{"formula": "SrNb6O16", "sg": "Amm2", "case": "(010) surface, ending in Nb2O2 over O", "xc": "r²SCAN", "energy of occupied surface states above the valence band maximum [eV]": 0.18, "unoccupied surface-state position below the conduction band edge [eV]": 0.45, "direction-averaged surface stress (tensile positive) [N/m]": 2.6}
{"formula": "HfTiO4 (hafnium titanium oxide)", "sg": "P2/c", "case": "(010) surface plane, terminated by 2 O, with Ti beneath", "xc": "r²SCAN", "energy of occupied surface states above the valence band maximum [eV]": 0.75, "direction-averaged surface stress (tensile positive) [N/m]": 4.6}
{"formula": "Lu6Ge4O17", "sg": "P2/c", "case": "(10-1) surface plane, O-terminated, with Ge and Lu beneath", "xc": "r²SCAN", "energy of occupied surface states above the valence band maximum [eV]": 0.59, "unoccupied surface-state position below the conduction band edge [eV]": 0.27, "direction-averaged surface stress (tensile positive) [N/m]": 0.8}
{"formula": "SrY2O4 (strontium yttrium oxide)", "sg": "Cmcm", "case": "(130) surface plane, SrO-terminated, with 2 O beneath", "xc": "r²SCAN", "energy of occupied surface states above the valence band maximum [eV]": 0.38, "direction-averaged surface stress (tensile positive) [N/m]": 1.9}